According to r2SCAN+rVV10, trigonal W₂MoTe₄Se₂ [P3m1, No. 156] (remark: has imaginary modes; may be too low, without LO-TO splitting) has a maximum phonon wavenumber of 337 cm⁻¹.
According to r2SCAN+rVV10, orthorhombic Cs₃AuCl₂ [Immm, No. 71] has a ΔE_hull of 65 meV/atom, a cohesive energy per atom of 3.06 eV/atom, a ρ of 4.32 g/cm3 and an E_form (SOC) of -1.581 eV/atom.
At the r2SCAN+U level, triclinic Mn(SO₄)F [P-1, No. 2] shows an elastic stiffness C45 of 16.8 GPa, an elastic stiffness C46 of 0.6 GPa and an elastic stiffness C56 of -8.2 GPa.
According to r2SCAN and r2SCAN+rVV10, NH4BeF3 [P21/c] (remark: has imaginary modes) has a low-frequency dielectric constant of 5.2.
At the DFT-r2SCAN level, monoclinic Cu₂ZnF₈ [P2₁/c, No. 14] shows a Cu rms displacement from equilibrium along a, ⟨u_a²⟩^(1/2), at 298 K of 0.097 Å, a √⟨u_b²⟩ of Cu at 298 K of 0.110 Å, an rms vibrational amplitude of copper in the c direction at 298 K of 0.095 Å, a Zn rms displacement from equilibrium along a, ⟨u_a²⟩^(1/2), at 298 K of 0.095 Å, a √⟨u_b²⟩ of Zn at 298 K of 0.122 Å and an rms vibrational amplitude of zinc in the c direction at 298 K of 0.092 Å.
At the DFT-r2SCAN level, SrNi4As2 [Cmmm] shows a heat of formation of -0.46 eV/atom.
At the r2SCAN+D3(BJ) level, rhombohedral fluorine [R-3m, No. 166] (remark: without LO-TO splitting) shows a maximum zone-center phonon frequency (no LO-TO splitting) of 1036 cm⁻¹.
At the HSE03 level, BaPt2Zn4 [I4/mmm] shows a min. optical phonon freq. at Γ (imag. as negative) of 60.79 cm⁻¹.
According to r2SCAN and r2SCAN+rVV10, hexagonal boron nitride [P-6m2, No. 187] (remark: signs depend on the cell's orientation) has a clamped-ion electro-optic coefficient r22 of 2.86 pm/V.
According to HSE06+D3, triclinic C₁₆H₁₂N₈O₂ [P-1, No. 2] (remark: doubtful) has a m_e* of 5.00 m₀.
At the GAM level, tetragonal Na₂TlNbO₄ [I-42m, No. 121] ((001)-plane biaxial strain: -3%) shows a min. optical phonon freq. at Γ (imag. as negative) of 56.38 cm⁻¹, an average ε_∞ of 3.515, a mean long-wavelength refractive index of 1.875 and an optical anisotropy Δn (n_e − n_o) of -0.132.
According to DFT-r2SCAN, the C–V antisite pair in trigonal V₆C₅ (charge: 0) (remark: ends as another defect, in which an exchanged atom lies far from the site that it was given) has a close anti-site pair energy of 9.37 eV.